Crystal  Space group  Theory  Result
MgYPdAg  F-43m  r²SCAN  volume of the unit cell (Z = 4) 320.2 Å³
Kr  P63/mmc  SevenNet-0+D3(BJ) (machine-learned potential)  volume of the unit cell (2 atoms) 103.8 Å³; volume per atom 51.89 Å³
K2BeSnTe4  I-42m  r2SCAN+rVV10  volume of the conventional unit cell (16 atoms) 507.8 Å³; volume per atom 31.74 Å³
K2PtS  Cmcm  r²SCAN  cell volume 393.9 Å³; number of atoms in the cell 16; volume per atom 24.62 Å³
Mg2SnSiN4  Ama2  PET-OMat-S+D3(BJ) (machine-learned potential)  volume of the conventional unit cell 391.5 Å³; number of formula units Z 4
PbHfS3  Pnma  HSE  cell volume V 456.8 Å³; number of atoms in the cell 20; volume per atom 22.84 Å³
NaBe4As2P  C2/m  r²SCAN  unit cell volume (Z = 2) 245.9 Å³
Mg2In2Se5  P-3m1  PET-MAD-S 1.6+D3(BJ) (machine-learned potential)  cell volume 227.7 Å³; number of atoms in the cell 9